DFT results

formula & symmetry & method & result \\
\hline
cubic Ca$_{3}$PCl$_{3}$ & No. 221 & DFT (LDA) & unit cell volume (Z = 1) 169.4 Å³ \\
orthorhombic Fe$_{2}$FrSe$_{3}$ & No. 63 & r2SCAN+rVV10 & unit cell volume 679.4 Å³; number of atoms in the cell 24 \\
orthorhombic Ti$_{2}$Si & No. 62 & DFT-r2SCAN & unit cell volume 190.1 Å³; number of formula units Z 4 \\
orthorhombic MoWN$_{2}$ & No. 25 & DFT-r2SCAN & unit cell volume (4 atoms) 40.57 Å³ \\
tetragonal InAgAu$_{2}$ & No. 123 & HSE12s & unit cell volume (Z = 1) 75.48 Å³; volume per atom 18.87 Å³ \\
tetragonal Al$_{4}$CuW & No. 139 & DFT (LDA) & unit cell volume 205.8 Å³; number of formula units Z 2; volume per atom 17.15 Å³ \\
rhombohedral Sb$_{2}$Al$_{5}$P$_{4}$As$_{3}$ & No. 160 & DFT-PBEsol & unit cell volume (hexagonal axes) 998.3 Å³; number of atoms in the cell 42; volume per atom 23.77 Å³ \\
tetragonal WMoO$_{6}$ & No. 99 & DFT-PBEsol & unit cell volume 111.5 Å³; number of formula units Z 1 \\
monoclinic SnHfSi$_{2}$O$_{8}$ & No. 6 & DFT-r2SCAN & unit cell volume 119.6 Å³; number of atoms in the cell 12 \\
rhombohedral RhAg$_{2}$RbF$_{6}$ & No. 148 & SevenNet-l3i5 (machine-learned potential) & unit cell volume (hexagonal axes, Z = 3) 527.0 Å³ \\
tetragonal Ti$_{2}$Pr$_{2}$O$_{5}$S$_{2}$ & No. 139 & DFT-r2SCAN & unit cell volume 349.6 Å³; number of atoms in the cell 22; volume per atom 15.89 Å³ \\
cubic Al$_{2}$AgNi & No. 225 & rSCAN & unit cell volume 220.9 Å³; number of formula units Z 4 \\
FeB-type hafnium monosilicide & - & DFT-HSE06 & unit cell volume 135.9 Å³; number of formula units Z 4; volume per atom 16.99 Å³ \\
monoclinic ZnSn$_{5}$O$_{6}$ & No. 8 & MACE-MPA-0 (machine-learned potential) & unit cell volume 467.9 Å³; number of formula units Z 2; volume per atom 19.50 Å³ \\
rhombohedral Al$_{7}$CCl$_{12}$ & No. 148 & PET-MAD-S 1.6 (machine-learned potential) & unit cell volume (hexagonal axes) 1280 Å³; number of formula units Z 3 \\
hexagonal Fe$_{6}$GeSb$_{3}$ & No. 176 & DFT-r2SCAN & unit cell volume (20 atoms) 342.6 Å³ \\
tetragonal calcium tetrafluoroborate & No. 126 & DFT-r2SCAN & unit cell volume 300.1 Å³; number of atoms in the cell 22 \\
orthorhombic Pb$_{4}$SSe$_{3}$ & No. 47 & DFT-PBEsol & unit cell volume 222.0 Å³; number of formula units Z 1; volume per atom 27.74 Å³ \\
cubic CuMoZr$_{2}$ & No. 225 & DFT-r2SCAN & unit cell volume (Z = 4) 286.8 Å³ \\
tetragonal ThSc$_{8}$N$_{9}$ & No. 139 & DFT-PBEsol & unit cell volume 431.3 Å³; number of atoms in the cell 36 \\
tetragonal Ir$_{7}$Ni & No. 139 & DFT-HSE06 & unit cell volume 218.1 Å³; number of formula units Z 2; volume per atom 13.63 Å³ \\
cubic Hf$_{3}$MgN & No. 221 & mBEEF & unit cell volume 85.88 Å³; number of formula units Z 1; volume per atom 17.18 Å³ \\
orthorhombic AlAu$_{2}$Y$_{2}$ & No. 65 & DFT-PBEsol & unit cell volume 218.7 Å³; number of atoms in the cell 10 \\
YIn2N3 & P-3m1 & DFT-PBE & unit cell volume (Z = 1) 81.60 Å³; volume per atom 13.60 Å³ \\
orthorhombic NbCuCs$_{2}$Se$_{4}$ & No. 70 & MS2 & unit cell volume 2188 Å³; number of formula units Z 8; volume per atom 34.19 Å³ \\
tetragonal AlReSi & No. 141 & DFT-r2SCAN & unit cell volume 322.8 Å³; number of atoms in the cell 24; volume per atom 13.45 Å³ \\
cubic AlTaCo$_{2}$ & No. 225 & DFT-PBE & unit cell volume (Z = 4) 211.2 Å³; volume per atom 13.20 Å³ \\
Cu5(NH3)4(CN)6 & P21/c & r2SCAN+rVV10 & unit cell volume (66 atoms) 686.4 Å³; volume per atom 10.40 Å³ \\
SrCa6Ge & P4/mmm & DFT-PBEsol & unit cell volume (Z = 1) 280.8 Å³ \\
V6Mo & R-3 & MACE-MPA-0 (machine-learned potential) & unit cell volume (hexagonal axes, Z = 3) 287.7 Å³ \\
monoclinic Th$_{3}$Te$_{3}$H$_{3}$IBr$_{2}$ & No. 8 & HSE06+D3(BJ) & unit cell volume 610.1 Å³; number of formula units Z 2; volume per atom 25.42 Å³ \\
triclinic Zr$_{3}$Gd$_{4}$O$_{12}$ & No. 2 & DFT-r2SCAN & unit cell volume 259.9 Å³; number of atoms in the cell 19; volume per atom 13.68 Å³ \\